First-principles data

r²SCAN run on YCs3As2O6 in No. 164 finished: unit cell volume (12 atoms) = 248.9 Å³
r²SCAN run on AgLu2F7 in No. 36 finished: unit cell volume = 580.0 Å³, number of atoms in the cell = 40
GGA-PBEsol run on ZrHf2GeO8 in No. 38 finished: unit cell volume = 259.8 Å³, number of formula units Z = 2, volume per atom = 10.82 Å³
r²SCAN run on Pb3LuLa4Ge in No. 12 finished: unit cell volume = 1157 Å³, number of atoms in the cell = 36